P4N6O (space group Pnnm)
functional: r2SCAN+D3(BJ)-ATM
unit-cell volume (Z = 2): 285.1 Å³
volume per atom: 12.96 Å³

FeCoB (space group Ima2)
functional: PET-OMat-S (machine-learned potential)
volume of the unit cell: 106.5 Å³
number of formula units Z: 4
volume per atom: 8.873 Å³

face-centered cubic titanium
functional: PET-OMAD-S (machine-learned potential)
unit cell volume (4 atoms): 66.66 Å³
volume per atom: 16.67 Å³

Ge<sub>2</sub>InY<sub>2</sub> (space group P4/mbm)
functional: r2SCAN meta-GGA
unit cell volume: 227.9 Å³
number of atoms in the cell: 10

Ca2HfZrSb4 (space group P2/m)
functional: DFT (PBEsol)
cell volume V: 215.8 Å³
number of formula units Z: 1

Cu<sub>4</sub>GaSi<sub>3</sub>Sr<sub>2</sub> (space group P-4m2)
functional: r2SCAN meta-GGA
volume of the conventional unit cell: 175.2 Å³
number of formula units Z: 1

Cd4ZnSTe4 (space group C2)
functional: r2SCAN meta-GGA
unit-cell volume: 634.8 Å³
number of atoms in the cell: 20

O<sub>6</sub>Si<sub>2</sub>Ti (space group C2)
functional: revPBE
volume of the conventional unit cell (Z = 2): 285.3 Å³

CaS<sub>2</sub>Y (space group C2/m)
functional: DFT (PBEsol)
cell volume V (8 atoms): 168.7 Å³
volume per atom: 21.09 Å³

CaS<sub>8</sub>Ti<sub>4</sub> (space group R-3m)
functional: r2SCAN meta-GGA
unit cell volume (hexagonal axes, Z = 3): 826.4 Å³

CaPtSi<sub>2</sub> (space group P6<sub>3</sub>/mmc)
functional: DFT (PBEsol)
conventional cell volume (8 atoms): 142.7 Å³

Cd<sub>3</sub>Mg<sub>2</sub>S<sub>6</sub>Zn (space group P2/m)
functional: r2SCAN meta-GGA
cell volume (Z = 1): 231.2 Å³
volume per atom: 19.27 Å³

O<sub>8</sub>W<sub>3</sub>Zr (space group P6<sub>3</sub>mc)
functional: r2SCAN meta-GGA
volume of the conventional unit cell: 294.2 Å³
number of formula units Z: 2
volume per atom: 12.26 Å³

GeRu<sub>3</sub>Si<sub>2</sub>Ta<sub>3</sub> (space group P-62m)
functional: PET-MAD-S 1.6 (machine-learned potential)
unit cell volume: 133.1 Å³
number of atoms in the cell: 9
volume per atom: 14.79 Å³

CuO<sub>3</sub>Zn<sub>2</sub> (space group P6<sub>3</sub>mc)
functional: SevenNet-0 (machine-learned potential)
volume of the conventional unit cell (12 atoms): 146.2 Å³

C<sub>4</sub>H<sub>5</sub>N<sub>3</sub>O<sub>5</sub> (space group P-1)
functional: rVV10
volume of the unit cell: 322.4 Å³
number of formula units Z: 2
volume per atom: 9.481 Å³

weissbergite (thallium antimony disulfide) (space group P-1)
functional: vdW-DF3-opt2
cell volume V: 426.7 Å³
number of formula units Z: 4
volume per atom: 26.67 Å³

CaF<sub>2</sub>P<sub>2</sub>Pt<sub>3</sub> (space group C2/m)
functional: r2SCAN meta-GGA
unit cell volume (64 atoms): 1032 Å³
volume per atom: 16.13 Å³

2H-aluminum monophosphide
functional: rVV10
conventional cell volume: 84.06 Å³
number of atoms in the cell: 4

AgNiPd<sub>14</sub> (space group Amm2)
functional: r2SCAN meta-GGA
unit cell volume (Z = 2): 477.4 Å³
volume per atom: 14.92 Å³

hcp copper
functional: PET-OMat-S (machine-learned potential)
unit cell volume: 23.61 Å³
number of atoms in the cell: 2

AsBaPbPd<sub>2</sub> (space group P4/nmm)
functional: r2SCAN meta-GGA
volume of the unit cell: 233.0 Å³
number of formula units Z: 2

AsCsHgRh (space group P4/nmm)
functional: r2SCAN meta-GGA
cell volume: 234.2 Å³
number of atoms in the cell: 8
volume per atom: 29.28 Å³

AsLa<sub>4</sub>N<sub>3</sub> (space group Pm-3m)
functional: MACE-MPA-0 (machine-learned potential)
unit cell volume (Z = 1): 172.3 Å³